LaIrSn2 in Immm, orthorhombic, 119Sn Mössbauer spectrum | DFT (r2SCAN) | average Mössbauer isomer shift (IS) referenced to CaSnO3 or SnO2: 1.84 mm/s
Sc5CoAu4 in P4/mmm, tetragonal | DFT (r2SCAN) | closest Sc–Co contact distance: 2.79 Å | closest Sc–Au contact distance: 2.92 Å
ordered MoSe1.5S0.5 in P3m1, trigonal, T = 300 K | r2SCAN+rVV10 | median speed of heat-carrying phonons along the highest-κ direction: 2.7 km/s | median lifetime of the phonons responsible for heat conduction along the easiest heat-flow direction: 32 ps
Ca5Pd4Zn in P4/mmm, tetragonal | DFT (r2SCAN) | closest Ca–Pd contact distance: 3.03 Å | closest Ca–Zn contact distance: 3.14 Å
Y2OBr2, neutral O monovacancy in a sheet, 20 atoms per supercell | DFT (PBEsol) (remark: doubtful) | workfunction: 4.35 eV
C4N5S3Cl3 in P21/m, monoclinic | r2SCAN + SOC | SOC-induced valence-band spin splitting: 0.00 meV | VB spin-splitting coefficient α: 0.00 eV Å | spin splitting of the conduction band: 0.00 meV | k-linear conduction-band spin-splitting coefficient: 0.00 eV Å
La2ScMg5 in I4/mmm, tetragonal | DFT (r2SCAN) | principal EFG component Vzz at the La site: -10.5 ×10²¹ V/m² | EFG asymmetry parameter η at the La site: 0.00 | La quadrupolar coupling magnitude: 52.2 MHz | highest pure quadrupole resonance frequency of lanthanum: 11.2 MHz | principal EFG component Vzz at the Sc site: -0.31 ×10²¹ V/m² | EFG asymmetry parameter η at the Sc site: 0.00
SrBiF5 in C2/c, monoclinic, electron carriers | r2SCAN + SOC | largest ratio of power factor to scattering time at 300 K: 8.5 ×10¹⁰ W/(m K² s) | largest ratio of power factor to scattering time at 600 K: 15 ×10¹⁰ W/(m K² s) | largest ratio of power factor to scattering time at 900 K: 20 ×10¹⁰ W/(m K² s)
SrCaSn(101) on a Ca4Sb2O(001) substrate | r2SCAN+rVV10 | W_sep: 0.73 J/m^2 | minimum distance across the interface d_min: 3.24 Å | dipole potential step across the interface: -0.46 eV
ScGaNb2O8 in P2, monoclinic | r2SCAN with the gap of HSE06, with independent particles | extinction coefficient k of the film at 193 nm: 1.31 | film n at 193 nm: 2.77
SrNiCuSi2 in I-4m2, tetragonal | DFT (r2SCAN) | Im ε_inter at ħω = 0.5 eV: 31 | Im ε_inter at ħω = 0.75 eV: 23 | Im ε_inter at ħω = 1 eV: 14 | Im ε_inter at ħω = 1.25 eV: 12 | Im ε_inter at ħω = 1.5 eV: 10 | Im ε_inter at ħω = 2 eV: 7.4
V5W2Mo in I4/mmm, tetragonal | DFT (r2SCAN) | N(EF) including spin-orbit coupling: 1.07 per eV per atom